Simulation summary

r²SCAN+rVV10 run on ZnSnF6 (space group R-3) finished: unit cell volume (hexagonal axes) = 303.8 Å³, number of formula units Z = 3